DFT results

| formula | space group | functional | result |
|---|---|---|---|
| TlYbS2 | R-3m | DFT (r2SCAN) | vibrational Helmholtz energy A_vib at 50 K 24 meV/atom; vibrational Helmholtz energy A_vib at 100 K 17 meV/atom; vibrational Helmholtz energy A_vib at 200 K -10 meV/atom; vibrational Helmholtz energy A_vib at 298 K -48 meV/atom; vibrational Helmholtz energy A_vib at 600 K -208 meV/atom; vibrational Helmholtz energy A_vib at 1000 K -479 meV/atom |
| Mg4Zn3 | I4/mmm | DFT (r2SCAN) | spectral extent of optical hyperbolicity 0.00 eV; average imaginary part of the interband relative permittivity (800–2500 nm) 56 |